First-principles data

Within LDA, Au2CdGeSe4 (I-42m) is found to have a unit cell volume of 409.1 Å³ and a number of atoms in the cell of 16. CsRbNiF5 (Imm2) was studied in HSE06, where its unit cell volume equals 336.5 Å³ and its number of formula units Z equals 2. Within PBEsol, HfTa2W2C5 (Imm2) is found to have a volume of the conventional unit cell of 217.3 Å³ and a number of atoms in the cell of 20. CaHgPo2 (R-3m) was studied in r2SCAN+rVV10, where its unit cell volume (hexagonal axes) equals 393.8 Å³ and its number of formula units Z equals 3. Y2HfSi (P4/nmm) was studied in r²SCAN, where its unit cell volume equals 205.4 Å³ and its number of formula units Z equals 2. GeHf5N8 (F-43m) was studied in MACE-MPA-0 (machine-learned potential), where its unit cell volume equals 713.5 Å³ and its number of atoms in the cell equals 56. Within r²SCAN, ScZnCH (R-3m) is found to have a unit cell volume (hexagonal axes) of 260.2 Å³, a number of formula units Z of 6 and a volume per atom of 10.84 Å³. Within r²SCAN, CdHg2Mg2S4Se (Imm2) is found to have a cell volume (20 atoms) of 406.7 Å³. UPS (P4/nmm) was studied in r²SCAN, where its unit cell volume (Z = 2) equals 119.9 Å³. beta-Ga2Se3 (Cc) was studied in PET-OMAD-S (machine-learned potential), where its unit-cell volume (20 atoms) equals 489.4 Å³. LaAs2 (Cmce) was studied in MACE-MPA-0 (machine-learned potential), where its volume of the conventional unit cell (24 atoms) equals 604.5 Å³. Within PBEsol, Sc4N2O3 (C2/m) is found to have a cell volume (Z = 2) of 220.4 Å³. Within r²SCAN, Rh2Pt3Cu (P4/mmm) is found to have a volume of the conventional unit cell of 85.26 Å³, a number of formula units Z of 1 and a volume per atom of 14.21 Å³. Cs3RbGa4S8 (C2) was studied in PET-OMat-S (machine-learned potential), where its volume of the conventional unit cell equals 1039 Å³, its number of formula units Z equals 2 and its volume per atom equals 32.48 Å³. SrZrSe3 (Pnma) was studied in r2SCAN+rVV10, where its unit cell volume equals 515.0 Å³ and its number of atoms in the cell equals 20. Within rev-vdW-DF2, SnO (Pbcm) is found to have a volume of the unit cell of 145.3 Å³ and a number of formula units Z of 4. WPt4Pd (Pmmm) was studied in PBEsol, where its volume of the conventional unit cell equals 89.68 Å³, its number of formula units Z equals 1 and its volume per atom equals 14.95 Å³. Within PBEsol, PtCuGaIn (F-43m) is found to have a unit-cell volume of 249.9 Å³ and a number of formula units Z of 4. Within PET-OMAD-S+D3(BJ) (machine-learned potential), PbSi7C8 (Pm) is found to have a volume of the conventional unit cell (Z = 1) of 175.7 Å³. Within RPBE, WAl5 (P6322) is found to have a volume of the conventional unit cell of 189.0 Å³, a number of formula units Z of 2 and a volume per atom of 15.75 Å³. Within r²SCAN, Na5Cu4O9 (C2/m) is found to have a volume of the conventional unit cell (36 atoms) of 417.2 Å³ and a volume per atom of 11.59 Å³. Within rev-vdW-DF2, SnSb2Te4 (R-3m) is found to have a unit cell volume (hexagonal axes, Z = 3) of 684.4 Å³ and a volume per atom of 32.59 Å³. SiSn (I213) was studied in PBEsol, where its conventional cell volume equals 364.3 Å³, its number of formula units Z equals 8 and its volume per atom equals 22.77 Å³. Within r²SCAN, PrNiC2 (Amm2) is found to have a volume of the unit cell (Z = 2) of 108.2 Å³. CaMgIn2 (Fm-3m) was studied in r²SCAN, where its cell volume equals 404.1 Å³ and its number of atoms in the cell equals 16. Within r2SCAN+rVV10, Rb2CuP (Cmcm) is found to have a cell volume (Z = 4) of 454.7 Å³. Within PET-OMat-S (machine-learned potential), inverse spinel Zn2SnO4 (Imma) is found to have a cell volume V (Z = 4) of 340.0 Å³. Sc2HfZrRh12 (I4/mmm) was studied in PBEsol, where its volume of the conventional unit cell equals 472.9 Å³ and its number of formula units Z equals 2. Within PET-OMat-S (machine-learned potential), Mg2Au4CuSn (R-3m) is found to have a unit-cell volume (hexagonal axes) of 434.0 Å³, a number of atoms in the cell of 24 and a volume per atom of 18.08 Å³. Within PET-OMATPES (a learned potential that was trained on r2SCAN), at its own relaxed structure and not DFT's, LiClO4 (Pnma) is found to have a cell volume of 276.0 Å³, a number of atoms in the cell of 24 and a volume per atom of 11.50 Å³. Within r²SCAN, Y4Ir7Ge6 (Im-3m) is found to have a unit cell volume of 584.1 Å³ and a number of formula units Z of 2. Within r²SCAN, CaLaCuAu (F-43m) is found to have a unit cell volume (16 atoms) of 387.4 Å³.